Simulation summary

Within EAM (force field), Ag3Al (space group C2/m, No. 12) is found to have a volume of the unit cell of 269.9 Å³ and a number of atoms in the cell of 16.